Al1 Ba2 O6 Ta1 (Fm-3m) (temperature: 300) was studied in r2SCAN, where its maximum directional lattice thermal conductivity at 300 K from the Boltzmann transport equation with r2SCAN equals 8.90 W/m-K, its average lattice thermal conductivity κL at 300 K without isotope scattering (Boltzmann transport equation, r2SCAN) equals 8.94 W/m-K, its four-phonon (4ph) share of scattering among the phonons responsible for heat transport at 300 K from the Peierls–Boltzmann equation in r2SCAN equals 4 %, its κ-weighted median phonon MFP (r2SCAN, BTE, 300 K) equals 54.6 nm, its lattice thermal conductivity along the a axis at 300 K from the Boltzmann transport equation with r2SCAN equals 8.90 W/m-K and its κ_lat,b (300 K, BTE, r2SCAN) equals 8.90 W/m-K.